First-principles data

We ran GGA-PBE on EuIn2 in P-3m1, trigonal and found that its volume of the conventional unit cell (Z = 3) is 255.6 Å³.
When KTaO2(TeO3) in C2/m, monoclinic is calculated with r²SCAN, the volume of the conventional unit cell is 535.0 Å³ and the number of atoms in the cell is 32.
We ran MACE-MPA-0 (machine-learned potential) on Ga3NPAs in P3m1, trigonal and found that its volume of the conventional unit cell (Z = 1) is 112.2 Å³.
We ran HSE on Ca4ZnO5 in I4, tetragonal and found that its volume of the conventional unit cell (20 atoms) is 261.3 Å³ and its volume per atom is 13.06 Å³.
We ran r2SCAN+rVV10 on LiBaAs in P-6m2 and found that its volume of the conventional unit cell is 80.37 Å³, its number of atoms in the cell is 3 and its volume per atom is 26.79 Å³.
We ran r²SCAN on LaLu(BO3)2 in P-1, triclinic and found that its volume of the conventional unit cell is 238.8 Å³ and its number of formula units Z is 2.
When Sn2PbSi in R3m, rhombohedral is calculated with GGA-PBE, the volume of the conventional unit cell (hexagonal axes, Z = 3) is 402.7 Å³ and the volume per atom is 33.56 Å³.
We ran MACE-MPA-0 (machine-learned potential) on ReO3 in P6/mmm and found that its volume of the conventional unit cell is 42.88 Å³ and its number of atoms in the cell is 4.
We ran PET-MAD-S 1.6 (machine-learned potential) on CaCu2Sn in R-3m, rhombohedral and found that its volume of the conventional unit cell (hexagonal axes) is 251.2 Å³ and its number of atoms in the cell is 12.
When Mg3La2O6 in R3m, rhombohedral is calculated with HSEsol, the volume of the conventional unit cell (hexagonal axes) is 492.5 Å³ and the number of atoms in the cell is 33.
We ran BLYP on HfAl2 in Cmmm, orthorhombic and found that its volume of the conventional unit cell is 222.4 Å³ and its number of formula units Z is 4.
We ran HSEsol on kesterite Ag2ZnSnTe4 and found that its volume of the conventional unit cell (16 atoms) is 497.7 Å³.
When RbLuCuS3 in Cmcm, orthorhombic is calculated with r²SCAN, the volume of the conventional unit cell is 580.3 Å³, the number of formula units Z is 4 and the volume per atom is 24.18 Å³.
We ran r²SCAN on CaLuS2 in P63/mmc, hexagonal and found that its volume of the conventional unit cell is 168.6 Å³ and its number of formula units Z is 2.
We ran r2SCAN+rVV10 on Pt3CTe in I4/mmm, tetragonal and found that its volume of the conventional unit cell is 343.8 Å³ and its number of formula units Z is 4.
We ran HSE on Mn3Si in Pm-3n, cubic (remark: doubtful) and found that its volume of the conventional unit cell (Z = 2) is 123.6 Å³ and its volume per atom is 15.45 Å³.
We ran r2SCAN+U on SrCo2TeO6 in R3 and found that its volume of the conventional unit cell (hexagonal axes) is 359.7 Å³ and its number of atoms in the cell is 30.
When La2IrSn2 in C2/m is calculated with r²SCAN, the volume of the conventional unit cell is 546.0 Å³ and the number of formula units Z is 4.
We ran r2SCAN+rVV10 on CuC3NH4I in P-1 and found that its volume of the conventional unit cell is 246.2 Å³ and its number of atoms in the cell is 20.
We ran r2SCAN+D4 on C6H14N2Te10 in P-1, triclinic and found that its volume of the conventional unit cell is 573.1 Å³ and its number of formula units Z is 1.
We ran r²SCAN on In3PAsSb in C2221, orthorhombic and found that its volume of the conventional unit cell is 709.3 Å³, its number of atoms in the cell is 24 and its volume per atom is 29.56 Å³.
When TiSiO4 in P2, monoclinic is calculated with GGA-PBE, the volume of the conventional unit cell (Z = 3) is 300.7 Å³.
When Ag2ZnSnS4 in P-42c is calculated with r²SCAN, the volume of the conventional unit cell is 366.9 Å³ and the number of formula units Z is 2.
When Zr3NbB8 in P6/mmm, hexagonal is calculated with PET-MAD-S 1.6 (machine-learned potential), the volume of the conventional unit cell is 120.2 Å³, the number of atoms in the cell is 12 and the volume per atom is 10.02 Å³.